Ca3(BO3)2 (R-3c), temperature: 300 by Boltzmann equation in the hybrid HSE06 -> mean lattice thermal conductivity at 300 K by the Boltzmann equation in HSE06 1.67 W/(m K), lattice thermal conductivity in its worst direction at 300 K by the Boltzmann equation in HSE06 1.54 W/(m K), ratio of the best direction's lattice thermal conductivity to the worst's at 300 K by the Boltzmann equation in HSE06 1.13, mean width of the phonons, as a share of their frequency, at 300 K by the Boltzmann equation in HSE06 6.40 %, share of the lattice thermal conductivity that is tunnelling between modes at 300 K by the Boltzmann equation in HSE06 49.00 %